Simulation summary

Crystal & Symmetry & Case & Method & Remark & Result \\
\hline
PtRhSn2Zn3 & P6_3/mmc & - & r²SCAN & - & cell volume per atom 17.8 Å³/atom \\
Co9Te16 & P2/m & - & r²SCAN & - & net spin moment 0.00 μ_B/atom \\
InPt5Sn & P4/mmm & - & r²SCAN & - & Re εr at 633 nm wavelength -2.0; imaginary part of the dielectric function at 633 nm 26 \\
PaAs (100) on top of InGaP2 (001) [zincblende (100)] & - & - & r2SCAN+rVV10 & this method failed a lab check: work of separation & ideal work of separation (W_sep) 1.77 J/m^2 \\
Mo2O5 & Cccm & - & r2SCAN+U & - & maximal altermagnetic spin-splitting energy 0.96 eV; average altermagnetic (AM) splitting of opposite-spin bands 0.277 eV; stabilization energy of the best altermagnetic state over the best non-altermagnetic state 0.5 meV per magnetic atom \\
B2Mg3MnO8 & C2/m & (111) facet, O termination above half a layer of Mg2B2, O, O, O and MgMn, from the bulk band edges & r2SCAN+U & - & surface electron affinity 5.23 eV \\
As4Sr5 & Cmce & - & HSE06 + SOC & - & thermoelectric power of the undoped crystal at 600 K 11 μV K⁻¹; thermoelectric power of the undoped crystal at 900 K -28 μV K⁻¹ \\
ClHfS2Tl & P2_1/m & uniaxial strain ∥ [010]: +1.5% & PBEsol & - & cell volume per atom 25.7 Å³/atom \\
Ba4MgMoO12RuSc & Pmmn & - & r2SCAN+U+rVV10 & - & largest atomic magnetic moment 1.51 μB; spontaneous magnetization 0.00 T; min(E_non-FM) − EFM -30 meV per magnetic atom \\
Co4O8Sr & C2/m & - & HSE06 & - & max abs(m) in Co atomic spheres 1.02 μB \\
InGa3N4 & P-43m & Mg on Ga's site & HSE06 & - & trap level Et − Ev (0/−) 0.14 eV; trap depth Ec − Et (0/−) 2.00 eV \\
AgMgP2O7 & C2 & - & r2SCAN and HSE06 & - & low-frequency dielectric constant 9.6 \\
NbN & I41md & - & r²SCAN & - & no 4.799; nc 4.532 \\
full-Heusler GeRu2V & - & - & revPBE+D3 & - & E_f -0.43 eV per atom \\
Ca2P2Sr & P-3m1 & calcium interstitial (Ca_i), growth conditions giving the lowest defect formation energy & r2SCAN+rVV10 with HSE06 band edges & further charges may be stable & E_f(q = +2, EF = E_VBM) -2.42 eV; E_f(q = +1, EF = E_VBM) -0.34 eV; E_f(q = 0, EF = E_VBM) 1.92 eV \\
AsBa4OSb & I4mm & - & derived from diffusion Monte Carlo on cohesion (with LDA's fixed nodes) and from the RPA on formation and cohesion (on r2SCAN's orbitals) & - & RPA underestimate of E_coh 0.04 eV per atom \\